First-principles data

trigonal ordered Ta$_{1.5}$Nb$_{0.5}$C [P3m1, #156]; r²SCAN; unit cell volume 83.28 Å³; number of atoms in the cell 6
tetragonal Al$_{3}$Cu$_{2}$ [I4/mmm, #139]; PET-OMat-S (machine-learned potential); unit cell volume (Z = 2) 140.7 Å³